Simulation summary

CrSmO$_4$ in I4$_1$/amd, No. 141 / MACE-MPA-0 (machine-learned potential) / unit-cell volume 345.3 Å³ / number of formula units Z 4
PdMn$_4$Hf$_5$ in P4/mmm, No. 123 / r²SCAN / cell volume (Z = 1) 170.3 Å³
trigonal BaSi2 in P-3m1 / PET-OMAD-S (machine-learned potential) / volume of the conventional unit cell 73.74 Å³ / number of formula units Z 1
Al$_3$InZn$_2$O$_8$ in R$\bar{3}$m, No. 166 / PBEsol / volume of the conventional unit cell (hexagonal axes) 431.6 Å³ / number of formula units Z 3
SrB$_2$OF$_6$ in C2/c, No. 15 / PBE / volume of the conventional unit cell (40 atoms) 492.8 Å³
Al4NAs3 in Amm2 / PBEsol / cell volume 306.0 Å³ / number of atoms in the cell 16
SrCs$_2$Cl$_4$ in I4/mmm, No. 139 / r2SCAN0 / cell volume V 550.3 Å³ / number of formula units Z 2
Cu$_4$Sm$_3$Ge$_4$ in Immm, No. 71 / r²SCAN / unit cell volume (22 atoms) 400.0 Å³ / volume per atom 18.18 Å³
RbLaSn2S6 in P4/mmm, #123 / PBE / unit cell volume 262.2 Å³ / number of atoms in the cell 10 / volume per atom 26.22 Å³
MnP-type FeP / SevenNet-0 (machine-learned potential) (remark: doubtful: it relaxed to a cell whose proportions differ from the given one's by over 8%) / unit cell volume (8 atoms) 90.99 Å³
NaPt2Zn4 in P42/mnm / r²SCAN / unit cell volume 233.5 Å³ / number of formula units Z 2 / volume per atom 16.68 Å³
CsCoC4O4 in I-4 / PBEsol / unit cell volume 376.0 Å³ / number of formula units Z 2 / volume per atom 18.80 Å³
ordered ZnTe$_{0.75}$Se$_{0.25}$ in Amm2, No. 38 / PBEsol / cell volume 446.3 Å³ / number of atoms in the cell 16
SnInY$_4$C$_2$ in P$\bar{6}$m2, No. 187 / r²SCAN / unit cell volume 182.1 Å³ / number of formula units Z 1 / volume per atom 22.76 Å³
PtNi$_3$Ca$_8$ in Pm, No. 6 / PBEsol / cell volume (12 atoms) 337.2 Å³ / volume per atom 28.10 Å³
Mg3Ag2Zn4 in C2/m / r²SCAN / conventional cell volume 308.9 Å³ / number of atoms in the cell 18
Nb$_5$O$_7$ in P4/mmm, No. 123 / r²SCAN / cell volume (12 atoms) 146.4 Å³
neodymium cuprate in I4/mmm, #139 / r²SCAN / cell volume 184.3 Å³ / number of atoms in the cell 14 / volume per atom 13.16 Å³
GeBiGaSe4 in I-4m2 / SevenNet-l3i5 (machine-learned potential) / cell volume (Z = 2) 357.0 Å³
CsCl-type AgY / LAK / unit cell volume (2 atoms) 51.00 Å³
AlNb in P2$_1$/m, No. 11 / LDA / volume of the conventional unit cell (Z = 2) 64.22 Å³ / volume per atom 16.06 Å³
ZnCdO$_2$ in P3m1, No. 156 / SevenNet-l3i5 (machine-learned potential) / unit cell volume 58.63 Å³ / number of formula units Z 1
AlGa$_3$Sb$_4$ in Amm2, No. 38 / HSE06 / cell volume V 464.6 Å³ / number of formula units Z 2
Cu$_4$KAs$_2$ in R$\bar{3}$m, No. 166 / PBE / volume of the conventional unit cell (hexagonal axes) 387.9 Å³ / number of atoms in the cell 21
BiSbSe2Te in R3m / r2SCAN+D3(BJ) / unit-cell volume (hexagonal axes, 15 atoms) 446.7 Å³
hcp Mg in P63/mmc / r2SCAN-L / volume of the conventional unit cell (2 atoms) 43.68 Å³ / volume per atom 21.84 Å³
Ga$_3$Ho in P6$_3$/mmc, No. 194 / r²SCAN / cell volume 299.7 Å³ / number of formula units Z 4 / volume per atom 18.73 Å³
SeOF$_2$ in P2$_1$/m, No. 11 / r2SCAN+D3(BJ) / cell volume V 125.8 Å³ / number of formula units Z 2
ZnSbF$_7$ in Imma, No. 74 / r2SCAN+rVV10 / unit cell volume 529.6 Å³ / number of atoms in the cell 36
SnAu$_2$HgTe$_4$ in I$\bar{4}$2m, No. 121 / r2SCAN+rVV10 / unit cell volume 523.4 Å³ / number of formula units Z 2
In$_2$NaKBr$_6$ in R3, No. 146 / r2SCAN+rVV10 / unit-cell volume (hexagonal axes) 1005 Å³ / number of formula units Z 3
Ir$_3$Zr$_3$Hf$_2$S in P6$_3$/mcm, No. 193 / r²SCAN / volume of the unit cell 329.0 Å³ / number of formula units Z 2